Q: What does r2SCAN meta-GGA give for Ca2AgAu4Ga3 [P-4m2]?
A: The unscreened plasma energy of free electrons is 5.60 eV, the least unscreened plasma energy over polarisations is 4.70 eV, the lowest plasmon is 10.82 eV, the plasmonic quality −ε1/ε2 at 633 nm is 1.3, the sunlight absorbed by an opaque piece is 26 % and the daylight through a 10 nm film is 36 %.

Q: What does r2SCAN meta-GGA give for LaRu2Al10 [Cmcm]?
A: The volume is 16.5 Å³/atom.

Task: estimate the HSE06 hybrid DFT result for Ga3O3(AsO4) [R3m].
Answer: calculated least direct gap 4.75 eV

Task: estimate the r2SCAN+rVV10 result for a self-trapped electron in anti-CdCl2-type Cs2O [R-3m] (remark: no self-trapped carrier was found).
Answer: trapping energy 0.00 eV

Q: What does r2SCAN meta-GGA give for MgMnAu2 [P4/mmm]?
A: The mean Bader charge (Mg) is 1.62 e, the mean Bader charge (Mn) is 0.98 e and the mean Bader charge (Au) is -1.30 e.

Task: estimate the r2SCAN meta-GGA result for CaF2-type platinum dialuminide (-3.6% uniaxial strain along [001]).
Answer: lowest optical phonon at the zone centre (negative if imaginary) 240.1 cm⁻¹

Task: estimate the r2SCAN meta-GGA result for a neutral O vacancy in MgRu2O6 [P42/mnm] (site 8j at 0.3 0.3 0.33, O-rich).
Answer: unrelaxed formation energy 3.73 eV and change of net moment 2 μB

Task: estimate the r2SCAN meta-GGA result for La3Ga [Pm-3m].
Answer: highest mode slope 0.2 cm-1/GPa, highest mode Gruneisen parameter 0.10, least Gruneisen parameter of modes from 50 cm-1 0.1 and bulk modulus 41 GPa

Q: What does r2SCAN shifted to the HSE06 gap give for NaLi2NpCl6 [R3]?
A: The onset of direct absorption at 1 per μm is 5.16 eV, the calculated onset above band gap is 1.29 eV, the onset of direct absorption at 10 per μm is 5.31 eV, the direct absorption at 589 nm is 0.00 per μm and the efficiency of an ideal solar cell 0.5 μm thick by direct absorption is 0.0 %.

Q: What does HSE06+BSE give for Rb2TeO2F4 [I4/m] (-2.4% uniaxial strain along [001])?
A: The binding energy of the lowest direct exciton is 3.163 eV and the energy of the lowest bright exciton is 2.755 eV.

Task: estimate the r2SCAN+rVV10 with HSE06 band edges result for a Zn monovacancy (V(Zn)) in La2MgZnTe5 [Cmc21] (in the growth that favours it most) (remark: further charges may be stable).
Answer: formation energy with Fermi level at valence band top (charge +2) 1.20 eV, formation energy with Fermi level at valence band top (charge 0) 1.28 eV, formation energy with Fermi level at valence band top (charge -1) 1.95 eV and formation energy with Fermi level at valence band top (charge -2) 2.26 eV

Q: What does r2SCAN+U give for RbMgPuBr6 [P-31c]?
A: The energy above hull is 22 meV/atom and the density is 4.04 g/cm³.

Q: What does r2SCAN+rVV10 give for RbSrSnSe3 [Cmcm]?
A: The band centre from the Fermi level (filled shells, Se 4p) is -2.86 eV.

Q: What does HSE06 hybrid DFT give for a Zn4Te3Se(110) slab [P-43m] (top layer Zn2Te2, then Zn2TeSe, from the bulk band edges)?
A: The surface electron affinity is 3.68 eV.

Task: estimate the r2SCAN meta-GGA result for Y5Cu4Ag [P4/mmm].
Answer: interband ε2 (0.5 eV) 50, interband ε2 (0.75 eV) 50, interband ε2 (1 eV) 31, interband ε2 (1.25 eV) 13, interband ε2 (1.5 eV) 7.3 and interband ε2 (2 eV) 5.6

Q: What does r2SCAN+U+rVV10 shifted to the HSE06 gap give for PaVI6 [P-31m]?
A: The refractive index at long wavelengths is 2.08, the electronic permittivity is 4.31, the refractive index at 589 nm is 2.16, the birefringence at long wavelengths is 0.129, the birefringence at 589 nm is 0.166 and the onset of direct absorption at 1 per μm is 2.49 eV.